Calculations on WCo6 in I4/mmm with GGA-PBEsol (remark: another spin order may be lower) yield a total spin moment per formula unit of 8.48 μB.
Calculations on AgSn₂Se₃ in C2/m with GGA-PBE yield a magnetic moment of 0.00 μB per formula unit.
Calculations on MnPaNpO₆ in C2/c with r2SCAN+U yield a magnetic moment of 7.00 μB/formula unit.
Calculations on LaPaN₂Se in P4mm with r²SCAN yield a magnetic moment per formula unit of 0.00 μB.
Calculations on MnFeO₃ in R-3 with r2SCAN+U (remark: the magnetic order is undecided) yield a net magnetic moment of 0.00 μB per formula unit.
With r²SCAN, we obtain for SrLa3FeN4 in P4/nmm (remark: the magnetic order is undecided) a total spin moment of 0.00 μB/formula unit.
With GGA-PBEsol, we obtain for Ca₂MnN₂ in C2/m (remark: not the ground state) a net magnetic moment of 1.00 μB/formula unit.
Calculations on SrIr₂P₂ in P3₂21 with r²SCAN yield a total spin moment per formula unit of 0.00 μB.
With r²SCAN, we obtain for Ca₃In₂N₄ in C2/c a total magnetic moment per formula unit of 0.00 μB.
Calculations on MnSe₂ (manganese diselenide) in Pa-3 with SCAN (remark: other calculations of this phase find no net moment) yield a net magnetic moment of 2.93 μB/formula unit.
With HSE, we obtain for Ba₆Cu₅O₁₅ in R32 (remark: another spin order may be lower) a total magnetic moment of 7.00 μB/formula unit.
With r²SCAN, we obtain for V4Fe7RhSi4 in P-43m (remark: doubtful; another spin order may be lower) a total spin moment of 4.56 μB per formula unit.